According to PBEsol, Hf3Zr2CrN6 (space group P2/m) (+2% uniaxial strain along [100]) (remark: doubtful) has a magnetic moment of 0.16 μB per atom. At the r2SCAN+U (on a learned potential's structures, which DFT didn't relax again where its forces were small, with any size correction from that potential's own relaxations) level, wolframite-type manganese tungstate shows a migration barrier for interstitial H in all three directions of 0.904 eV. According to r2SCAN, amorphous SiO2/HfO2 with an oxide layer of 75% Rb and 25% Ta (remark: a learned potential made the glass) has a threshold shift of -1.51 V, an added thickness of 3.03 Å and an energy per cation from its crystalline oxide of -1.53 eV. According to r2SCAN, Mg2Ir2Al (space group Immm) has an interband ε2 (3 eV) of 8.4 and an interband ε2 (5 eV) of 9.9. At the HSE06 level, TiWAl (space group I4mm) shows a lowest optical phonon at the zone centre (negative if imaginary) of 215.2 cm⁻¹. At the r2SCAN+rVV10 level, the Cu(001)/rock salt-type TaC(110) interface shows a work of separation of 3.61 J/m², a work of adhesion (at most twice the metal's surface energy) of 3.61 J/m², a contact angle of 38 degrees and a spacing of 1.89 Å. According to r2SCAN, V4Ir5Ga (space group P4/mmm) (remark: metallic, and in good metals electrons carry most of the heat) has a bulk over shear modulus of 2.03, a longitudinal sound speed of 5.46 km/s, a transverse sound speed of 2.98 km/s, a mean sound speed of 3.32 km/s, a Debye temperature of 412 K and a minimum lattice thermal conductivity of 1.1 W/(m K). According to r2SCAN, Ti5Pb (space group Cmmm) has a lowest optical phonon at the zone centre (negative if imaginary) of 115.3 cm⁻¹.